- Cs2VF4 [I4/mmm]: DFT (PBEsol) mass density 5.01 g/cm³
- hcp Hf [P63/mmc, #194], under 4 GPa pressure: DFT (PBE) in-plane ρλ product 15.12 10⁻¹⁶ Ω m², product of resistivity and electron mean free path along the c direction 11.33 10⁻¹⁶ Ω m²
- TiSi2C3 [P3m1], +1.5% biaxial strain in the (0001) plane: hybrid DFT (HSE06) theoretical Eg^dir 2.197 eV
- tetragonal LaKF4 [I41/amd, #141]: r2SCAN+rVV10 magnetization M 0.00 μB per atom